DFT results

Task: estimate the DFT-r2SCAN result for YNi2Zn2 (I4/mmm).
Answer: interband ε2 at 0.5 eV 92, interband ε2 at 0.75 eV 63, interband ε2 at 1 eV 50, interband ε2 at 1.25 eV 27, interband ε2 at 1.5 eV 20 and interband ε2 at 2 eV 14

Q: What does DFT-r2SCAN give for Ta2Pd9Te (P4/mmm)?
A: The interband ε2 at 3 eV is 23 and the interband ε2 at 5 eV is 8.4.

Q: What does DFT-r2SCAN give for SmRh3Si2 (P6/mmm)?
A: The interband ε2 at 0.5 eV is 25, the interband ε2 at 0.75 eV is 26, the interband ε2 at 1 eV is 44, the interband ε2 at 1.25 eV is 27, the interband ε2 at 1.5 eV is 18 and the interband ε2 at 2 eV is 17.

Q: What does DFT-r2SCAN give for LaIr2Si2N (I4/mmm)?
A: The interband ε2 at 0.5 eV is 6.0, the interband ε2 at 0.75 eV is 2.4, the interband ε2 at 1 eV is 2.0, the interband ε2 at 1.25 eV is 3.3, the interband ε2 at 1.5 eV is 4.3 and the interband ε2 at 2 eV is 8.4.

Q: What does DFT-r2SCAN give for Sr5Rh2Ag (I4/mcm)?
A: The interband ε2 at 0.5 eV is 47, the interband ε2 at 0.75 eV is 33, the interband ε2 at 1 eV is 27, the interband ε2 at 1.25 eV is 21, the interband ε2 at 1.5 eV is 17 and the interband ε2 at 2 eV is 14.

Task: estimate the DFT-r2SCAN result for LiRhCu6 (P-6m2).
Answer: interband ε2 at 3 eV 11 and interband ε2 at 5 eV 5.3

Q: What does DFT-r2SCAN give for Cu3GeSeS3 (Cm)?
A: The interband ε2 at 0.5 eV is 20, the interband ε2 at 0.75 eV is 5.6, the interband ε2 at 1 eV is 2.8, the interband ε2 at 1.25 eV is 1.3, the interband ε2 at 1.5 eV is 0.92 and the interband ε2 at 2 eV is 3.3.

Task: estimate the DFT-r2SCAN result for Y3ScPd12 (P4/mmm).
Answer: interband ε2 at 3 eV 20 and interband ε2 at 5 eV 9.3

Task: estimate the DFT-r2SCAN result for Sr2CuGe3 (Fmmm).
Answer: interband ε2 at 0.5 eV 16, interband ε2 at 0.75 eV 18, interband ε2 at 1 eV 14, interband ε2 at 1.25 eV 13, interband ε2 at 1.5 eV 11 and interband ε2 at 2 eV 18

Q: What does r2SCAN+rVV10 give for Ga2SnBi (P2_1/m)?
A: The interband ε2 at 3 eV is 8.6 and the interband ε2 at 5 eV is 3.7.

Q: What does DFT-r2SCAN give for Zr3TiRh2 (P4mm)?
A: The interband ε2 at 0.5 eV is 91, the interband ε2 at 0.75 eV is 55, the interband ε2 at 1 eV is 33, the interband ε2 at 1.25 eV is 33, the interband ε2 at 1.5 eV is 32 and the interband ε2 at 2 eV is 30.

Q: What does DFT-r2SCAN give for MgPtZn2 (Pmmn)?
A: The interband ε2 at 3 eV is 12 and the interband ε2 at 5 eV is 5.6.

Q: What does DFT-r2SCAN give for Zr2MoIr (Fm-3m)?
A: The interband ε2 at 0.5 eV is 42, the interband ε2 at 0.75 eV is 23, the interband ε2 at 1 eV is 24, the interband ε2 at 1.25 eV is 23, the interband ε2 at 1.5 eV is 23 and the interband ε2 at 2 eV is 24.

Q: What does r2SCAN+rVV10 give for BaAuAs (P6_3/mmc)?
A: The interband ε2 at 0.5 eV is 10, the interband ε2 at 0.75 eV is 11, the interband ε2 at 1 eV is 9.9, the interband ε2 at 1.25 eV is 6.9, the interband ε2 at 1.5 eV is 7.9 and the interband ε2 at 2 eV is 12.

Task: estimate the DFT-r2SCAN result for Ba4MgZn (P4/mmm).
Answer: interband ε2 at 3 eV 5.9 and interband ε2 at 5 eV 2.3

Q: What does DFT-r2SCAN give for LaIr2B2 (Fddd)?
A: The interband ε2 at 0.5 eV is 42, the interband ε2 at 0.75 eV is 21, the interband ε2 at 1 eV is 15, the interband ε2 at 1.25 eV is 10, the interband ε2 at 1.5 eV is 9.0 and the interband ε2 at 2 eV is 9.2.

Task: estimate the r2SCAN+rVV10 result for La4AuAsSe2 (P2/m).
Answer: interband ε2 at 3 eV 5.8 and interband ε2 at 5 eV 6.9

Q: What does DFT-r2SCAN give for TiTaSi (Fddd)?
A: The interband ε2 at 3 eV is 16 and the interband ε2 at 5 eV is 9.4.

Q: What does DFT-r2SCAN give for SrPd4Ga2 (P4_2/mnm)?
A: The interband ε2 at 3 eV is 9.3 and the interband ε2 at 5 eV is 4.1.

Q: What does DFT-r2SCAN give for La2ZnAl (Fm-3m)?
A: The interband ε2 at 0.5 eV is 64, the interband ε2 at 0.75 eV is 29, the interband ε2 at 1 eV is 39, the interband ε2 at 1.25 eV is 38, the interband ε2 at 1.5 eV is 34 and the interband ε2 at 2 eV is 24.

Task: estimate the r2SCAN+rVV10 result for Ba4PdPtCl2 (P2/m).
Answer: interband ε2 at 3 eV 5.8 and interband ε2 at 5 eV 4.6

Task: estimate the DFT-r2SCAN result for Sc6RhAl5 (Cmmm).
Answer: interband ε2 at 0.5 eV 40, interband ε2 at 0.75 eV 40, interband ε2 at 1 eV 36, interband ε2 at 1.25 eV 34, interband ε2 at 1.5 eV 32 and interband ε2 at 2 eV 23

Task: estimate the DFT-r2SCAN result for RhPtZnIn (F-43m).
Answer: interband ε2 at 0.5 eV 29, interband ε2 at 0.75 eV 23, interband ε2 at 1 eV 19, interband ε2 at 1.25 eV 17, interband ε2 at 1.5 eV 15 and interband ε2 at 2 eV 14

Q: What does DFT-r2SCAN give for Sc4CuS2 (Cmcm)?
A: The interband ε2 at 0.5 eV is 45, the interband ε2 at 0.75 eV is 34, the interband ε2 at 1 eV is 31, the interband ε2 at 1.25 eV is 22, the interband ε2 at 1.5 eV is 17 and the interband ε2 at 2 eV is 11.

Task: estimate the DFT-r2SCAN result for Au8Ga2Si (C2/m).
Answer: interband ε2 at 3 eV 7.9 and interband ε2 at 5 eV 5.5

Q: What does DFT-r2SCAN give for Pd5InSn (P4/mmm)?
A: The interband ε2 at 3 eV is 9.0 and the interband ε2 at 5 eV is 4.9.

Task: estimate the DFT-r2SCAN result for Y5Au2Sb (I4/mcm).
Answer: interband ε2 at 0.5 eV 47, interband ε2 at 0.75 eV 43, interband ε2 at 1 eV 36, interband ε2 at 1.25 eV 27, interband ε2 at 1.5 eV 19 and interband ε2 at 2 eV 12

Task: estimate the DFT-r2SCAN result for Hf2IrSi2 (Immm).
Answer: interband ε2 at 0.5 eV 43, interband ε2 at 0.75 eV 34, interband ε2 at 1 eV 35, interband ε2 at 1.25 eV 31, interband ε2 at 1.5 eV 24 and interband ε2 at 2 eV 16

Task: estimate the DFT-r2SCAN result for TiPt12Zn3 (P4/mmm).
Answer: interband ε2 at 0.5 eV 52, interband ε2 at 0.75 eV 55, interband ε2 at 1 eV 39, interband ε2 at 1.25 eV 36, interband ε2 at 1.5 eV 33 and interband ε2 at 2 eV 38

Q: What does DFT-r2SCAN give for La2Al3Si (Pmm2)?
A: The interband ε2 at 0.5 eV is 16, the interband ε2 at 0.75 eV is 10, the interband ε2 at 1 eV is 18, the interband ε2 at 1.25 eV is 29, the interband ε2 at 1.5 eV is 32 and the interband ε2 at 2 eV is 16.

Q: What does DFT-r2SCAN give for ScHfInGa (P4mm)?
A: The interband ε2 at 0.5 eV is 48, the interband ε2 at 0.75 eV is 33, the interband ε2 at 1 eV is 26, the interband ε2 at 1.25 eV is 22, the interband ε2 at 1.5 eV is 17 and the interband ε2 at 2 eV is 18.

Task: estimate the DFT-r2SCAN result for ZrTiInAl (P4mm).
Answer: interband ε2 at 0.5 eV 44, interband ε2 at 0.75 eV 38, interband ε2 at 1 eV 32, interband ε2 at 1.25 eV 25, interband ε2 at 1.5 eV 20 and interband ε2 at 2 eV 16